First-principles data

| crystal | symmetry | theory | result | experimental value |
|---|---|---|---|---|
| Bi₅CuS₈ | C2, No. 5 | r²SCAN | convex hull distance ΔE_hull 11 meV/atom; cohesive energy (E_coh) 3.18 eV per atom; mass density 6.54 g/cc; formation energy per atom including spin-orbit coupling -0.290 eV per atom | - |
| NaGa(SO₄)₂ | C2/m, No. 12 | r²SCAN | convex hull distance ΔE_hull 0.0 meV/atom; cohesive energy (E_coh) 4.45 eV per atom; mass density 3.31 g/cc | - |
| Cu₂ZrSeS₂ | C2/m, No. 12 | r²SCAN | convex hull distance ΔE_hull 2 meV/atom; cohesive energy (E_coh) 4.64 eV per atom; mass density 4.96 g/cc | - |
| Zn₂SeS | R3m, No. 160 | r²SCAN | convex hull distance ΔE_hull 13 meV/atom; cohesive energy (E_coh) 3.01 eV per atom; mass density 4.75 g/cc | - |
| VPO4 | P63mc | r²SCAN+U | convex hull distance ΔE_hull 157 meV/atom; mass density 2.01 g/cc | - |
| stibivanite (VSb₂O₅) | C2/c, No. 15 | r²SCAN+U | convex hull distance ΔE_hull 15 meV/atom; mass density 5.13 g/cc; formation energy per atom including spin-orbit coupling -1.858 eV per atom | density = 5.26 g/cm³ (stibivanite-2M, calculated from X-ray cell) |
| Fe4OF7 | P21 | r²SCAN+U | convex hull distance ΔE_hull 38 meV/atom; mass density 4.31 g/cc | - |
| K2ThO3 | C2/m | r²SCAN | convex hull distance ΔE_hull 0.0 meV/atom; cohesive energy (E_coh) 5.51 eV per atom; mass density 5.33 g/cc; formation energy per atom including spin-orbit coupling -2.813 eV per atom | K2ThO3 (monoclinic, Li2TiO3 type, C2/c): density = 5.4 g/cm³ (experimental density) |
| SrPb₂PuO₆ | C2/m, No. 12 | r²SCAN+U | convex hull distance ΔE_hull 89 meV/atom; mass density 8.15 g/cc | - |
| SrIn₂NpF₈ | Pmmm, No. 47 | r²SCAN+U | convex hull distance ΔE_hull 144 meV/atom; mass density 5.52 g/cc | - |
| C₅H₇CdCl₂N₃O₃ | P-1, No. 2 | r²SCAN+rVV10 | convex hull distance ΔE_hull 142 meV/atom; cohesive energy (E_coh) 4.49 eV per atom; mass density 2.39 g/cc | - |
| Cs₂AgF₆ | I4/mmm, No. 139 | r²SCAN | convex hull distance ΔE_hull 0.0 meV/atom; cohesive energy (E_coh) 3.09 eV per atom; mass density 4.37 g/cc | - |